According to r2SCAN, TiTaC<sub>2</sub> (titanium tantalum carbide) in P4/mmm, tetragonal has a DOS(E<sub>F</sub>) of 0.29 per eV per atom.
At the r2SCAN level, intermetallic Ba<sub>2</sub>Ag<sub>3</sub>AuGa<sub>4</sub> in P-4m2, tetragonal shows a shear modulus G of 15.2 GPa, a Young's modulus of 41.8 GPa, a lateral contraction ratio ν of 0.38, a ρ<sub>calc</sub> of 7.63 g/cm³, a bulk modulus B of 56.3 GPa and an elastic anisotropy (universal index) of 2.3.